When orthorhombic Sr$_{3}$SiAs$_{4}$ (Pnma, No. 62) is calculated with r²SCAN+rVV10, the unit cell volume is 849.9 Å³, the number of formula units Z is 4 and the volume per atom is 26.56 Å³.
When orthorhombic ScNi$_{5}$ (Cmmm, No. 65) is calculated with MACE-MPA-0 (machine-learned potential), the conventional cell volume (12 atoms) is 155.2 Å³.
We ran r2SCAN on orthorhombic CsLuF$_{4}$ (Fmmm, No. 69) and found that its unit cell volume (48 atoms) is 848.2 Å³ and its volume per atom is 17.67 Å³.
We ran r²SCAN0 on double perovskite Cs$_{2}$KTbCl$_{6}$ and found that its volume of the conventional unit cell (40 atoms) is 1405 Å³ and its volume per atom is 35.13 Å³.
When β-HfB$_{2}$O$_{5}$ is calculated with r²SCAN+D3, the unit cell volume (Z = 4) is 269.8 Å³.
We ran r²SCAN+rVV10 on ZrNF (R-3m) and found that its conventional cell volume (hexagonal axes) is 210.2 Å³ and its number of atoms in the cell is 18.
We ran r2SCAN on rhombohedral Ir$_{2}$Ag$_{3}$ (R$\bar{3}$m, No. 166) and found that its cell volume V (hexagonal axes) is 235.9 Å³, its number of atoms in the cell is 15 and its volume per atom is 15.73 Å³.
We ran PET-MAD-S 1.6+D3(BJ) (machine-learned potential) on hexagonal Sr$_{6}$Ca$_{6}$SnSi$_{5}$ (P$\bar{6}$, No. 174) and found that its unit cell volume is 547.3 Å³, its number of atoms in the cell is 18 and its volume per atom is 30.41 Å³.
When hexagonal MgCu$_{2}$ (P6$_{3}$/mmc, No. 194) is calculated with r2SCAN, the unit cell volume (Z = 4) is 168.6 Å³.
We ran r2SCAN on hexagonal ScRhAu (P6$_{3}$/mmc, No. 194) and found that its volume of the conventional unit cell (6 atoms) is 100.3 Å³.
We ran r²SCAN+rVV10 on monoclinic C$_{13}$H$_{14}$MnNO$_{3}$ (C2, No. 5) and found that its unit-cell volume is 1158 Å³, its number of formula units Z is 4 and its volume per atom is 9.050 Å³.
We ran HSE06+D3 on Cu4O3 (I41/amd) and found that its conventional cell volume (Z = 4) is 325.6 Å³.
When tetragonal In$_{4}$AsPSb$_{2}$ (I$\bar{4}$, No. 82) is calculated with GAM, the cell volume is 530.9 Å³ and the number of atoms in the cell is 16.
When hexagonal WC (tungsten carbide) (P6$_{3}$/mmc, No. 194) is calculated with r2SCAN, the unit cell volume is 84.17 Å³ and the number of atoms in the cell is 8.
We ran r²SCAN+rVV10 on monoclinic Ni$_{3}$Te$_{2}$ (P2$_{1}$/m, No. 11) and found that its volume of the unit cell is 169.8 Å³, its number of formula units Z is 2 and its volume per atom is 16.98 Å³.
We ran rev-vdW-DF2 on triclinic Hf$_{2}$PSeS (P1, No. 1) and found that its volume of the unit cell (15 atoms) is 315.1 Å³.